First-principles data

Calculations on the Ti-Fe-Al compound TiFe15Al4 in P4/mmm, #123 with DFT-PBE (remark: another spin order may be lower) yield a net magnetic moment of 32.88 μB per formula unit.

Calculations on Li2Pd in P6/mmm with DFT (r2SCAN) yield a magnetic moment per formula unit of 0.00 μB.

With DFT (r2SCAN), we obtain for GaCr2Ti2S8 in Imm2 a total magnetic moment of 6.94 μB per formula unit.

Calculations on CaMnCl4 (calcium manganese chloride) in P2/m, #10 with optB86b-vdW+U (remark: other calculations of this phase find no net moment) yield a magnetic moment of 5.00 μB/formula unit.

With DFT (r2SCAN), we obtain for the Sm-Zn-Bi compound Sm5ZnBi3 in P63/mcm, #193 (remark: 4f moments left out; the magnetic order is undecided) a total magnetic moment of 0.60 μB per formula unit.

With DFT (r2SCAN), we obtain for the Ni-Pd-Zn compound NiPd9Zn2 in P4/mmm, #123 a total magnetic moment of 2.36 μB/formula unit.

Calculations on PbLa3W6O24 (lead lanthanum tungsten oxide) in P1, #1 with hybrid DFT (HSE06) yield a magnetic moment per formula unit of 0.00 μB.

With DFT (r2SCAN), we obtain for Mg2CrTiN4 (magnesium chromium titanium nitride) in C2/m, #12 (remark: the magnetic order is undecided) a total spin moment of 2.0 μB per formula unit.

Calculations on CH3I in Pnma with r²SCAN+rVV10 yield a magnetic moment of 0.00 μB per formula unit.

Calculations on the Fe-Rh-Pd-Ni compound FeRhPdNi in Pmmm, #47 with DFT-PBEsol yield a net magnetic moment of 4.77 μB per formula unit.

Calculations on CdCoO2 (cadmium cobalt oxide) in Cmmm, #65 with DFT-PBE yield a magnetic moment per formula unit of 0.00 μB.

With DFT (r2SCAN), we obtain for AlTa2O6 (aluminum tantalum oxide) in P42/mnm, #136 a net magnetisation per formula unit of 0.00 Bohr magnetons.

Calculations on PbLu2Te4 (lead lutetium telluride) in C2/m, #12 with r²SCAN+rVV10 yield a total spin moment of 0.00 μB/formula unit.

With r²SCAN+rVV10, we obtain for CuAlSnF7 (copper aluminum tin fluoride) in P4/nmm, #129 a net moment of 0.00 μB/formula unit.

With r²SCAN+rVV10, we obtain for ZnGeP2 in P-4m2 a magnetic moment per formula unit of 0.00 μB.

Calculations on CoZnSiO4 in Imma with DFT-PBEsol yield a net magnetic moment of 0.00 μB/formula unit.

Calculations on Ca2RuN2 (calcium ruthenium nitride) in I4/mmm, #139 with DFT (r2SCAN) yield a magnetic moment of 0.00 μB/formula unit.

With r²SCAN+rVV10, we obtain for Cu2ZnGeTe4 in I-4 a net magnetic moment of 0.00 μB per formula unit.

Calculations on hexagonal FeGe in P6/mmm with WC (remark: other calculations of this phase find no net moment) yield a magnetic moment of 1.26 μB/formula unit.

Calculations on TiCoGe (titanium cobalt germanide) in Pnma, #62 with DFT (r2SCAN) yield a net moment of 0.85 μB/formula unit.

Calculations on GeMg4Mn4Si2Sn in I4mm, #107 with hybrid DFT (HSE06) (remark: another spin order may be lower) yield a total spin moment of 16.61 μB per formula unit.

With r²SCAN+U, we obtain for CdScPuO6 in P-31c a net magnetic moment of 1.00 μB/formula unit.

With DFT (r2SCAN), we obtain for Ca3SiO in Pm-3m a magnetic moment per formula unit of 0.00 μB.

With DFT (r2SCAN), we obtain for P2SiSn in R3m, #160 a magnetic moment per formula unit of 0.00 μB.

With DFT (r2SCAN), we obtain for the Hf-Bi compound HfBi in Cmcm, #63 a total spin moment per formula unit of 0.00 μB.

Calculations on VAu2 in Cmcm with OFR2 (remark: in its own antiferromagnetic order) yield a net magnetisation per formula unit of 0.00 Bohr magnetons.

Calculations on CaMnIrO6 (calcium manganese iridium oxide) in P21, #4 with r²SCAN+rVV10 yield a total magnetic moment per formula unit of 0.00 μB.

Calculations on Al2LiSbTe2 in I-4m2, #119 with r²SCAN+rVV10 yield a total magnetic moment of 0.00 μB/formula unit.

With DFT-PBE, we obtain for B6Fe12Ni8Sn3 in Fm-3m, #225 (remark: another spin order may be lower) a total magnetic moment of 22.59 μB per formula unit.

Calculations on LiNi3F7 in C2/c with PBE+U yield a magnetic moment per formula unit of 0.00 μB.

Calculations on FeSb3 in Im-3 with DFT (r2SCAN) yield a magnetic moment of 0.00 μB per formula unit.

With DFT-PBE, we obtain for the La-Sm compound LaSm in R-3m, #166 (remark: another spin order may be lower) a magnetic moment of 6.61 μB/formula unit.